Simulation summary

r²SCAN+rVV10 predicts that tetragonal LiCa₄SbAs₂O (space group I4/mcm) has a cell volume V of 823.3 Å³ and a number of formula units Z of 4.